DFT results

Y4Zn2Al (R-3m)
functional: DFT-r2SCAN
mean density of states in a window of roughly ±0.2 eV centred on E_F: 0.976 states/eV per atom

TiNb5 (Cmmm)
functional: DFT-r2SCAN
formation enthalpy: 0.03 eV/atom

Ca3Pt2Sn4 (C2/m)
functional: DFT-r2SCAN
mean Bader basin volume V_Bader of Ca: 14.8 Å3
mean Bader basin volume V_Bader of Pt: 30.3 Å3
mean Bader basin volume V_Bader of Sn: 30.3 Å3

Bi-IV (Cmce), uniaxially strained by -1% along [010]
functional: HSEsol
mean density of states in a window of roughly ±0.2 eV centred on E_F: 0.461 states/eV per atom
E(ε) − E(0): 0.384 meV per atom
σ (uniaxial, tension positive): -0.458 GPa

CaGa2As2 (R-3m), T = 300 K
functional: DFT-r2SCAN
frequency at which the normalised accumulated lattice thermal conductivity for 100 nm crystallites reaches 50%: 78 1/cm
frequency at which the normalised accumulated lattice thermal conductivity for 100 nm crystallites reaches 90%: 164 1/cm

MgInCr4Se8 (F-43m), (100) surface, ending in half a plane of In over 2 Se
functional: DFT-r2SCAN
average surface energy of the two slab faces: 0.55 J/m2
mean surface stress (f_xx + f_yy)/2 (tension positive): 1.6 N/m

ZnAl5 (Cm)
functional: DFT-r2SCAN
d_NN(Zn–Al): 2.78 Å
d_NN(Al–Al): 2.79 Å

CsNa2AgCl4 (Cmcm)
functional: DFT-HSE06
calculated energy band gap: 4.74 eV

InAl2P2N (Imm2)
functional: DFT-r2SCAN
volume per atom: 18.3 Å3/atom

ordered CdTe0.25S0.75 (R3m)
functional: DFT-HSE06
calculated direct gap E_g^dir: 0.67 eV
bandgap calculated with spin–orbit coupling (SOC): 0.36 eV
calculated E_g^dir (with SOC): 0.36 eV

Zr2Ti4Cu3N3 (C2/c)
functional: DFT-r2SCAN
ρλ product along the least favorable axis: 29.1 ×10⁻¹⁶ Ω m²

Mn5Ga2Pb (I-4m2)
functional: PET-OMat-S (machine-learned potential)
remark: not the ground state
θ_D from elastic constants: 327.2 K

MnCo4Ga3 (Pmmm)
functional: DFT-r2SCAN
imaginary part of the interband dielectric function at 3 eV: 16
imaginary part of the interband dielectric function at 5 eV: 9.8

Ca2PtGaO6 (P21/c), T = 600 K
functional: DFT-r2SCAN
third-order force as a percentage of the second-order force for classical thermal displacements: 23
percentage contribution of four-phonon processes to the scattering of heat-carrying phonons: 12
percentage of lattice thermal conductivity from wave-like tunnelling: 19

Rb2CaPbCl6 (P21/c)
functional: r2SCAN+rVV10
CBM effective mass: 1.20 m₀

SrMg3Pt (P21/m)
functional: DFT-r2SCAN
calculated energy band gap: 0.00 eV